Formula	Space group	Theory	Remark	Total spin moment [μB per formula unit]
PbGeTeO6	P312	r²SCAN+rVV10	-	0.00
orthorhombic VIn$_{2}$O$_{5}$	Cmcm	r²SCAN+D3(BJ)-ATM	other calculations of this phase find no net moment	1.00
rhombohedral CuGdO$_{2}$	R$\bar{3}$m	HSE06	-	0.00
tetragonal In$_{2}$CoAgAu$_{2}$	P$\bar{4}$m2	r2SCAN	not the ground state	2.02